- Ca4NpN5 (I4/m): r2SCAN calculated energy band gap 1.14 eV
- Li₂YBiTe₄ (No. 10): r²SCAN+rVV10 shifted to the HSE06 gap calculated absorption onset relative to the band gap 0.39 eV, energy at which direct absorption first reaches 10 per micrometre 2.45 eV, absorption coefficient at 589 nm from direct transitions 0.40 per μm, photovoltaic efficiency limit of a 0.5 μm film from direct optical transitions 15.8 %
- AgNi(O₂)₂ (No. 2): r²SCAN+U single-crystal elastic constant C45 3.7 GPa, single-crystal elastic constant C46 -6.5 GPa, single-crystal elastic constant C56 -7.6 GPa
- Ti₄Mn (No. 87): r2SCAN calculated energy band gap 0.00 eV
- In₂Ga₄AsP₃Sb₂ (No. 5): HSE06 ΔH_f -0.31 eV per atom
- ordered In₀.₅Ga₀.₅P₀.₇₅As₀.₂₅ (No. 160): HISS calculated minimum vertical band gap 1.538 eV
- ZnBe₃O₄ (No. 121), conduction-band electrons: r²SCAN + SOC Seebeck coefficient α for a doping density of 1e+18/cm³ at 900 K -534 μV/K, Seebeck coefficient α for a doping density of 1e+19/cm³ at 900 K -338 μV/K, Seebeck coefficient α for a doping density of 1e+20/cm³ at 900 K -156 μV/K
- copper(III) oxide (No. 65), Cu-site Zn (site 2 of 3), substitution level 1/12: HSE06 total spin moment m_s of the cell 8.95 Bohr magnetons, max. atomic spin moment m_s 1.059 Bohr magnetons
- Mg₄P₆Sb₁₂S (No. 217): PBEsol lowest optical-branch frequency at the BZ center (negative for an imaginary mode) -56.87 cm⁻¹
- KNaPdCl₆ (No. 149): HSE06 calculated smallest direct band-gap energy E_g,dir 2.87 eV, calculated band gap in the presence of spin-orbit coupling 2.78 eV
- BaPbAl4O2(BO3)4 (P-1): HSE06 calculated energy band gap 5.29 eV
- 8H-zinc sulfide, S-on-Zn antisite, Wyck. 2b, frac. coords. 1/3 2/3 0.75: r²SCAN with HSE06 band edges double donor level (+2/+1) above E_v 0.30 eV, double donor level (+2/+1) below E_c 3.08 eV, donor level (+1/0) above E_v 0.76 eV, donor level (+1/0) below E_c 2.63 eV, acceptor level (0/-1) above E_v 1.99 eV, acceptor level (0/-1) below E_c 1.40 eV
- ordered W₀.₇₅Mo₀.₂₅Te₀.₅Se₁.₅ (No. 187), T/K = 600: r²SCAN+rVV10 phononic part of the thermal conductivity for heat flow along the crystallographic a axis 22 W/(m·K), lattice contribution to the b-axis thermal conductivity 22 W/(m·K), LTC along the c-axis 0.86 W/(m·K)
- CuS2C2O6Cl6 (P-1): r2SCAN density of states within about 0.4 eV of the Fermi energy 0.246 states/eV per atom
- Ca₆Pd₅Ag (No. 65): r2SCAN real part of the dielectric constant at a wavelength of 633 nm -12, ε_2 at 633 nm 6.9
- GeSn₄C (No. 8), at 4.5 GPa: r2SCAN (remark: without LO-TO splitting) top zone-centre optical mode 636 cm⁻¹
- U4Tc7Ge6 (Im-3m), (211) surface: RPBE (remark: on (211), next to Tc and U) dissociation barrier of adsorbed N₂ (RPBE) 0.73 eV, RPBE transition-state energy for N₂ dissociation 0.11 eV, RPBE dissociative adsorption energy of N₂ (adjacent fragments) -1.51 eV
- Li₃Sr₂C₆O₆N₆F (No. 176): r2SCAN position of the strongest infrared absorption band 1454 cm⁻¹, intensity of the strongest infrared line 6668 km/mol, total IR intensity 16364 km/mol, maximum polar-mode LO frequency ω_LO 1593 cm⁻¹
- CuInAl₃GaS₈ (No. 160): PBEsol Debye temperature derived from elastic moduli 404.4 K
- Pt4AsN7 (R3): r2SCAN theoretical density 12.44 g/cm3, average nearest-neighbor distance ⟨d_NN⟩ 1.693 Å, cell length a 7.207 Å, unit-cell edge length c 8.485 Å, mean bond length between the Pt site and its 6 nearest neighbours 2.173 Å
- Y₃InN₂ (No. 194): r2SCAN bulk elastic modulus 107 GPa
- ZnSe/Zn₀.₆₈₇₅Cd₀.₃₁₂₅S₀.₇₅Se₀.₂₅ heterostructure, pseudomorphic on ZnSe(110): HSE06 + SOC conduction band offset E_c(Zn₀.₆₈₇₅Cd₀.₃₁₂₅S₀.₇₅Se₀.₂₅) − E_c(ZnSe) -0.292 eV, valence band offset E_v(ZnSe) − E_v(Zn₀.₆₈₇₅Cd₀.₃₁₂₅S₀.₇₅Se₀.₂₅) 0.391 eV, calculated E_g(ZnSe) 2.323 eV, calculated E_g(Zn₀.₆₈₇₅Cd₀.₃₁₂₅S₀.₇₅Se₀.₂₅) 2.422 eV
- KGaGeO4 (I-4), -2% uniaxial strain along [110]: HSE06 calculated minimum vertical band gap 3.871 eV
- PtSi(101) contact to Lu₂O₃(110): r²SCAN+rVV10 with HSE06 band edges (remark: this method failed a lab check: a barrier's change between two metals on one substrate) E_c − E_F at the interface 2.82 eV, E_F − E_v at the interface 2.90 eV
- ordered In₀.₅Ga₁.₅O₃ (No. 2), O-site Cl, 2i, frac. coords. 0.24 0.32 0.4, growth conditions minimizing the defect's E_form: r²SCAN with HSE06 band edges (remark: further charges may be stable) ΔE_f(q = +1) with the Fermi energy at the VBM -1.67 eV, ΔE_f(q = 0) with the Fermi energy at the VBM 2.06 eV
- Ca4Hf4O11 (Pm), (010) surface, ending in 2 O over 2 Hf, 2 O and Ca2O2, from the bulk band edges: HSE06 surface IP 2.65 eV
- Sc3Pt2Sn3 (P-62m): r2SCAN bulk elastic modulus 103 GPa
- Fe₂Pt₅Ga (No. 55): r2SCAN calculated energy band gap 0.00 eV
- Sr2O(CN2) (Ibam): HSE06 calculated energy band gap 4.29 eV
- Ti₅Si₄(001) contact to Cu₂MgSiSe₄(110): r²SCAN+rVV10 with HSE06 band edges (remark: this method failed a lab check: a barrier's change between two metals on one substrate) E_c − E_F at the interface 0.95 eV, E_F − E_v at the interface 1.17 eV
- Sm2O3 (C2/m): r2SCAN phonon contribution to the Helmholtz free energy (T = 50 K) 53 meV per atom, phonon contribution to the Helmholtz free energy (T = 100 K) 50 meV per atom, phonon contribution to the Helmholtz free energy (T = 200 K) 38 meV per atom, phonon contribution to the Helmholtz free energy (T = 298 K) 17 meV per atom, phonon contribution to the Helmholtz free energy (T = 600 K) -86 meV per atom, phonon contribution to the Helmholtz free energy (T = 1000 K) -280 meV per atom
- NaAg₂CuCl₆ (No. 1): r2SCAN atomic volume 23.1 Å³ per atom